First-principles data

crystal  symmetry  functional  result
AcRuOsSi2 (actinium ruthenium osmium silicide)  I-4m2, tetragonal  DFT-r2SCAN  actinium 6d occupation number per atom 2.2; occupied Ac 6d band centre relative to EF -3.24 eV; actinium 5f occupation number per atom 0.5; occupied Ac 5f band centre relative to EF -3.30 eV; ruthenium 4d occupation number per atom 7.5; occupied Ru 4d band centre relative to EF -2.45 eV
Ba3In2MoO9  Immm  DFT-r2SCAN  molybdenum 4d occupation number per atom 3.4; centre of gravity of the occupied Mo 4d states with respect to the top of the valence band -4.73 eV; oxygen 2p occupation number per atom 5.1; centre of gravity of the occupied O 2p states with respect to the top of the valence band -2.24 eV
Y4RhTe3 (yttrium rhodium telluride)  P2/c, monoclinic  r2SCAN+rVV10  yttrium 4d occupation number per atom 2.0; occupied Y 4d band centre relative to EF -2.77 eV; rhodium 4d occupation number per atom 8.4; occupied Rh 4d band centre relative to EF -2.65 eV; tellurium 5s occupation number per atom 1.7; occupied Te 5s band centre relative to EF -12.23 eV
Mg4Rh2PdAu intermetallic  R-3m, rhombohedral  DFT-r2SCAN  rhodium 4d occupation number per atom 9.0; occupied Rh 4d band centre relative to EF -2.09 eV; palladium 4d occupation number per atom 9.6; occupied Pd 4d band centre relative to EF -3.42 eV; gold 5d occupation number per atom 9.8; occupied Au 5d band centre relative to EF -5.48 eV
C2H10F10N2Np2  C2/c, monoclinic  r2SCAN+rVV10  nitrogen 2p occupation number per atom 3.9; centre of gravity of the occupied N 2p states with respect to the top of the valence band -7.77 eV; hydrogen 1s occupation number per atom 0.5; centre of gravity of the occupied H 1s states with respect to the top of the valence band -6.84 eV; neptunium 6d occupation number per atom 1.1; centre of gravity of the occupied Np 6d states with respect to the top of the valence band -5.11 eV
ScTiPdPt intermetallic  F-43m, cubic  DFT-r2SCAN  platinum 5d occupation number per atom 8.9; occupied Pt 5d band centre relative to EF -4.17 eV
Sr2Au2BiSb (strontium gold bismuth antimonide)  P-6m2, hexagonal  r2SCAN+rVV10  gold 5d occupation number per atom 9.8; occupied Au 5d band centre relative to EF -5.18 eV; bismuth 6s occupation number per atom 1.8; occupied Bi 6s band centre relative to EF -11.67 eV; bismuth 6p occupation number per atom 4.4; occupied Bi 6p band centre relative to EF -2.96 eV
Ag3(AsF6)I2  C2/m, monoclinic  r2SCAN+rVV10  iodine 5p occupation number per atom 5.3; centre of gravity of the occupied I 5p states with respect to the top of the valence band -2.60 eV; fluorine 2p occupation number per atom 5.6; centre of gravity of the occupied F 2p states with respect to the top of the valence band -5.29 eV
Ca3BiAs (calcium bismuth arsenide)  Pmmn, orthorhombic  r2SCAN+rVV10  bismuth 6s occupation number per atom 1.8; centre of gravity of the occupied Bi 6s states with respect to the top of the valence band -9.89 eV; bismuth 6p occupation number per atom 4.9; centre of gravity of the occupied Bi 6p states with respect to the top of the valence band -1.27 eV; arsenic 4s occupation number per atom 1.8; centre of gravity of the occupied As 4s states with respect to the top of the valence band -9.80 eV
AgGa6Al2  P-6m2  DFT-r2SCAN  aluminum 3p occupation number per atom 1.9; occupied Al 3p band centre relative to EF -4.68 eV
Ag4Au8In intermetallic  Pmm2, orthorhombic  DFT-r2SCAN  indium 5p occupation number per atom 2.3; occupied In 5p band centre relative to EF -3.39 eV
La5AgIn4 intermetallic  P4/mmm, tetragonal  DFT-r2SCAN  indium 5s occupation number per atom 1.2; occupied In 5s band centre relative to EF -5.29 eV; indium 5p occupation number per atom 2.0; occupied In 5p band centre relative to EF -1.41 eV
K3LaAc2S6 (potassium lanthanum actinium sulfide)  C2/m, monoclinic  r2SCAN+rVV10  actinium 5f occupation number per atom 0.5; centre of gravity of the occupied Ac 5f states with respect to the top of the valence band -1.57 eV; sulfur 3p occupation number per atom 4.9; centre of gravity of the occupied S 3p states with respect to the top of the valence band -0.83 eV
C16H22CuN4O10  P-1, triclinic  r2SCAN+rVV10  nitrogen 2p occupation number per atom 3.9; centre of gravity of the occupied N 2p states with respect to the top of the valence band -6.25 eV; hydrogen 1s occupation number per atom 0.6; centre of gravity of the occupied H 1s states with respect to the top of the valence band -6.67 eV; copper 3d occupation number per atom 9.2; centre of gravity of the occupied Cu 3d states with respect to the top of the valence band -1.80 eV
TlPtF6 (thallium platinum fluoride)  R-3, rhombohedral  DFT-r2SCAN  thallium 6s occupation number per atom 1.3; centre of gravity of the occupied Tl 6s states with respect to the top of the valence band -2.68 eV; thallium 6p occupation number per atom 0.4; centre of gravity of the occupied Tl 6p states with respect to the top of the valence band -4.65 eV; platinum 5d occupation number per atom 7.4; centre of gravity of the occupied Pt 5d states with respect to the top of the valence band -3.51 eV
K2NaLaF6 (potassium sodium lanthanum fluoride)  P21/c, monoclinic  DFT-r2SCAN  fluorine 2p occupation number per atom 5.7; centre of gravity of the occupied F 2p states with respect to the top of the valence band -0.68 eV
AcPuO4(OH)2  P-1  r2SCAN+U  plutonium 5f occupation number per atom 4.8; centre of gravity of the occupied Pu 5f states with respect to the top of the valence band -1.63 eV; oxygen 2p occupation number per atom 4.5; centre of gravity of the occupied O 2p states with respect to the top of the valence band -2.09 eV; hydrogen 1s occupation number per atom 0.3; centre of gravity of the occupied H 1s states with respect to the top of the valence band -5.01 eV
Y2NiGa8 intermetallic  P4/mmm, tetragonal  DFT-r2SCAN  yttrium 4d occupation number per atom 2.5; occupied Y 4d band centre relative to EF -2.90 eV; nickel 3d occupation number per atom 8.8; occupied Ni 3d band centre relative to EF -2.59 eV; gallium 4s occupation number per atom 1.1; occupied Ga 4s band centre relative to EF -6.45 eV
LiCu3TiS4  P-43m  DFT-r2SCAN  copper 3d occupation number per atom 9.7; centre of gravity of the occupied Cu 3d states with respect to the top of the valence band -2.05 eV; titanium 3d occupation number per atom 2.9; centre of gravity of the occupied Ti 3d states with respect to the top of the valence band -3.01 eV; sulfur 3p occupation number per atom 4.9; centre of gravity of the occupied S 3p states with respect to the top of the valence band -3.74 eV
C5H8N2O2  Pnma, orthorhombic  r2SCAN+rVV10  carbon 2p occupation number per atom 2.7; centre of gravity of the occupied C 2p states with respect to the top of the valence band -5.16 eV; hydrogen 1s occupation number per atom 0.6; centre of gravity of the occupied H 1s states with respect to the top of the valence band -5.99 eV; oxygen 2p occupation number per atom 4.9; centre of gravity of the occupied O 2p states with respect to the top of the valence band -3.49 eV
C6H14Cl2MnN2O4  P21, monoclinic  r2SCAN+rVV10  nitrogen 2p occupation number per atom 4.0; centre of gravity of the occupied N 2p states with respect to the top of the valence band -6.69 eV; hydrogen 1s occupation number per atom 0.5; centre of gravity of the occupied H 1s states with respect to the top of the valence band -6.53 eV; manganese 3d occupation number per atom 5.2; centre of gravity of the occupied Mn 3d states with respect to the top of the valence band -1.60 eV
TiRhIrZn intermetallic  F-43m, cubic  DFT-r2SCAN  zinc 3d occupation number per atom 10; occupied Zn 3d band centre relative to EF -7.46 eV
Pd5AuAl6  Cmmm  DFT-r2SCAN  palladium 4d occupation number per atom 9.4; occupied Pd 4d band centre relative to EF -4.12 eV; gold 5d occupation number per atom 9.6; occupied Au 5d band centre relative to EF -6.17 eV; aluminum 3p occupation number per atom 2.2; occupied Al 3p band centre relative to EF -4.46 eV
InGa2Bi2 intermetallic  P4/mbm, tetragonal  r2SCAN+rVV10  bismuth 6s occupation number per atom 1.7; occupied Bi 6s band centre relative to EF -10.62 eV; bismuth 6p occupation number per atom 2.9; occupied Bi 6p band centre relative to EF -2.98 eV